Computed values

formula & symmetry & theory & remark & result \\
\hline
TiWCrMn & F-43m & r2SCAN meta-GGA & - & DOS(E$_F$) (with SOC) 0.59 per eV per atom; cohesion energy calculated with SO coupling 4.72 eV per atom \\
trigonal Rb$_3$KHg$_2$F$_9$ & P$\bar{3}$m1 & r2SCAN meta-GGA & - & DOS(E$_F$) (with SOC) 0.19 per eV per atom \\
tetragonal Li$_2$Ca$_2$Ta$_3$O$_{10}$ & I4/mmm & r2SCAN meta-GGA & - & DOS(E$_F$) (with SOC) 0.12 per eV per atom; cohesion energy calculated with SO coupling 6.46 eV per atom \\
orthorhombic Ca$_5$YPt$_6$ & Cmmm & r2SCAN meta-GGA & - & DOS(E$_F$) (with SOC) 0.21 per eV per atom; cohesion energy calculated with SO coupling 4.73 eV per atom \\
hexagonal Zr$_6$PtGe$_2$ & P$\bar{6}$2m & r2SCAN meta-GGA & - & DOS(E$_F$) (with SOC) 0.87 per eV per atom \\
Cu3TeS2 & C2/m & r2SCAN meta-GGA & - & DOS(E$_F$) (with SOC) 0.53 per eV per atom \\
hexagonal ScAuGa & P$\bar{6}$2m & r2SCAN meta-GGA & - & DOS(E$_F$) (with SOC) 0.23 per eV per atom \\
orthorhombic Zr$_6$Fe$_2$Au & Immm & r2SCAN meta-GGA & - & DOS(E$_F$) (with SOC) 0.81 per eV per atom \\
orthorhombic Sn$_3$SeS$_3$ & Cmcm & r2SCAN+rVV10 & - & DOS(E$_F$) (with SOC) 0.38 per eV per atom \\
SrPt2As2 & P4/nmm & r2SCAN meta-GGA & - & DOS(E$_F$) (with SOC) 0.59 per eV per atom \\
triclinic NiPt & P1 & r2SCAN meta-GGA & - & DOS(E$_F$) (with SOC) 0.91 per eV per atom; cohesion energy calculated with SO coupling 4.93 eV per atom \\
tetragonal Hf$_2$TaCo & P4/mmm & r2SCAN meta-GGA & - & DOS(E$_F$) (with SOC) 0.78 per eV per atom; cohesion energy calculated with SO coupling 6.18 eV per atom \\
trigonal Ba$_3$InSn$_8$ & P3m1 & r2SCAN meta-GGA & - & DOS(E$_F$) (with SOC) 0.33 per eV per atom \\
orthorhombic Pt$_3$Cu$_2$Au & Fddd & r2SCAN meta-GGA & - & DOS(E$_F$) (with SOC) 0.45 per eV per atom \\
orthorhombic Tm$_3$Pt & Pnma & r2SCAN meta-GGA & 4f levels left out & DOS(E$_F$) (with SOC) 0.96 per eV per atom \\
Zr2Ir2Ge & C2/c & r2SCAN meta-GGA & - & DOS(E$_F$) (with SOC) 0.46 per eV per atom \\
rhombohedral Sr$_3$Pt$_7$B$_2$ & R$\bar{3}$m & r2SCAN meta-GGA & - & DOS(E$_F$) (with SOC) 0.19 per eV per atom \\
orthorhombic HfMoMn & Imma & r2SCAN meta-GGA & - & DOS(E$_F$) (with SOC) 0.63 per eV per atom \\
monoclinic Hf$_4$BTe$_5$ & C2/m & r2SCAN+rVV10 & - & DOS(E$_F$) (with SOC) 0.31 per eV per atom \\
Mn3Au5 & P4/mmm & r2SCAN meta-GGA & - & DOS(E$_F$) (with SOC) 0.35 per eV per atom \\
cubic ScHfFe$_2$ & Fm$\bar{3}$m & r2SCAN meta-GGA & - & DOS(E$_F$) (with SOC) 1.17 per eV per atom; cohesion energy calculated with SO coupling 4.79 eV per atom \\
rhombohedral Hf$_3$Fe$_2$Co$_7$ & R$\bar{3}$m & r2SCAN meta-GGA & - & DOS(E$_F$) (with SOC) 0.98 per eV per atom; cohesion energy calculated with SO coupling 5.18 eV per atom \\
cubic PdInBi & F$\bar{4}$3m & r2SCAN meta-GGA & - & DOS(E$_F$) (with SOC) 0.40 per eV per atom \\
AgNiPtO4 & Imma & r2SCAN+U & - & DOS(E$_F$) (with SOC) 0.25 per eV per atom \\
PdPtSi & P-62m & r2SCAN meta-GGA & - & DOS(E$_F$) (with SOC) 0.18 per eV per atom \\
MnPt4Cu & P21/m & r2SCAN meta-GGA & - & DOS(E$_F$) (with SOC) 0.63 per eV per atom; cohesion energy calculated with SO coupling 4.96 eV per atom \\
tetragonal Sc$_4$Rh$_3$Ir & I4/mmm & r2SCAN meta-GGA & - & DOS(E$_F$) (with SOC) 0.27 per eV per atom; cohesion energy calculated with SO coupling 5.86 eV per atom \\
tetragonal Rh$_2$AuGa$_2$ & P4/mbm & r2SCAN meta-GGA & - & DOS(E$_F$) (with SOC) 0.42 per eV per atom \\
Rh6Cu5Sb & Cmmm & r2SCAN meta-GGA & - & DOS(E$_F$) (with SOC) 1.06 per eV per atom \\
BaPdPtAu3 & P-6m2 & r2SCAN meta-GGA & - & DOS(E$_F$) (with SOC) 0.30 per eV per atom \\
tetragonal Y$_2$ZrIr$_4$Ga$_3$ & P$\bar{4}$m2 & r2SCAN meta-GGA & - & DOS(E$_F$) (with SOC) 0.47 per eV per atom \\
cubic Ga$_4$BiAs$_3$ & P$\bar{4}$3m & r2SCAN+rVV10 & - & DOS(E$_F$) (with SOC) 0.00 per eV per atom \\